Simulation summary

According to MACE-MPA-0 (machine-learned potential), ZnPdO2 in R-3m, rhombohedral has a unit-cell volume (hexagonal axes, Z = 3) of 146.3 Å³.
At the HSE06 hybrid DFT level, silver tetrabromomercurate(II) (Ag2HgBr4) in I-42m, tetragonal shows a unit cell volume (Z = 2) of 482.3 Å³.
At the PET-OMAD-S (machine-learned potential) level, NiCo2Si6 in I4/mmm, tetragonal shows a unit cell volume (Z = 2) of 226.7 Å³.
According to r2SCAN meta-GGA, Ga3IrZr3Ge2 in P-62m, hexagonal has a unit cell volume of 155.8 Å³ and a number of formula units Z of 1.